Simulation summary

Within r²SCAN+rVV10, the (01-12) surface of Gd2(C3H2O6)3·6H2O (R32) (ending in O (out of HO) over C, H (out of HO) and CHO, from the bulk band edges) is found to have a valence band maximum below the vacuum level of 7.36 eV. Within r²SCAN, the (110) surface plane of chalcopyrite-type zinc silicon phosphide is found to have a valence band maximum below the vacuum level of 5.79 eV. The (001) surface plane of monoclinic SrTa₂V₂O₁₁ (Cm) (outermost layer a half layer of SrO₂, subsurface V and 2 O, from the bulk band edges) was studied in r²SCAN, where its valence band maximum below the vacuum level equals 6.20 eV. Within r²SCAN+rVV10, the (100) surface plane of cubic cadmium telluride (CdTe) (Pa-3) is found to have a valence band maximum below the vacuum level of 5.41 eV. In the lab, CdTe (F-43m) shows a surface ionisation energy of 5.8 eV.